First-principles data

Y7Al16SbN24 (space group Pm); r²SCANh; volume of the conventional unit cell: 595.7 Å³; number of atoms in the cell: 48
BaAl (space group P-1); r2SCAN; volume of the conventional unit cell: 288.7 Å³; number of atoms in the cell: 8
PtAl4Ga (space group P4/mmm); r2SCAN; volume of the conventional unit cell: 105.9 Å³; number of atoms in the cell: 6; volume per atom: 17.64 Å³
Cs5Fe2O6 (space group C2/m); r²SCAN+rVV10; volume of the conventional unit cell (26 atoms): 614.4 Å³
Pd2InGa (space group P4/mmm); HISS; volume of the conventional unit cell: 63.33 Å³; number of formula units Z: 1
Pb3WO6 (space group C2/m); r2SCAN; volume of the conventional unit cell: 310.3 Å³; number of formula units Z: 2
TaS (tantalum monosulfide) (space group I41md); PBEsol; volume of the conventional unit cell (8 atoms): 119.9 Å³; volume per atom: 14.99 Å³
SrCa2PbTeSe3 (space group Pm); r²SCAN-L; volume of the conventional unit cell (8 atoms): 236.8 Å³; volume per atom: 29.61 Å³
Pd2AgZn6 (space group P-62m); r2SCAN; volume of the conventional unit cell (9 atoms): 131.4 Å³
Hf3ZrO8 (space group P21); PBEsol; volume of the conventional unit cell: 273.5 Å³; number of atoms in the cell: 24
L12 Fe3Ni (space group Pm-3m); PBE; volume of the conventional unit cell (Z = 1): 46.38 Å³; volume per atom: 11.59 Å³
Zn2HgPI3 (space group Pm); r2SCAN; volume of the conventional unit cell (Z = 1): 234.2 Å³